Calculated properties

tetragonal Hg4BeSe5 (I-4, no. 82) by r²SCAN → cell volume 528.4 Å³, number of atoms in the cell 20, volume per atom 26.42 Å³
monoclinic BiSbSe3 (P21/m, no. 11) by optB88-vdW → volume of the unit cell (Z = 2) 313.7 Å³, volume per atom 31.37 Å³
rhombohedral ZnK4F6 (R-3c, no. 167) by r²SCAN → unit cell volume (hexagonal axes, Z = 6) 1086 Å³
monoclinic TiRb2Br4I2 (C2/m, no. 12) by PET-OMat-S (machine-learned potential) → volume of the unit cell (Z = 2) 699.0 Å³